crystal; symmetry; system; theory; remark; result
Nb5Se4; I4/m, No. 87; Ti replacing Nb (7-fold site), substitution level 1/15; r²SCAN; -; "lattice constant a 9.913 Å; cell length c 3.463 Å; ⟨dNN⟩ (dopant site, 7-fold coordination) 2.695 Å; relative variation of the volume per atom -0.247 %"
CdZn4S3Te2; R3m; -1.5% biaxial strain in the (11-20) plane; HSE; -; "lattice constant a 4.075 Å; cell length c 49.67 Å; ρ 4.987 g/cm3; mean NN distance 2.404 Å; distance from zinc to the closest atom in its first coordination shell 2.312 Å; longest Zn bond length in the first coordination shell 2.631 Å"
ZnZr3O; Cmcm, No. 63; -; r²SCAN; -; "lattice constant a 3.405 Å; lattice parameter b 11.23 Å; cell length c 8.856 Å; ρ 6.963 g/cm3; mean NN distance 2.385 Å; smallest interatomic separation 2.282 Å"
NiVLa2O6; R-3, No. 148; biaxially strained by +1% in the (0001) plane; r²SCAN; not the ground state; "lattice constant a 5.626 Å; cell length c 13.05 Å; ρ 6.730 g/cm3; mean NN distance 2.046 Å; distance from lanthanum to the closest atom in its first coordination shell 2.422 Å; longest La bond length in the first coordination shell 2.422 Å"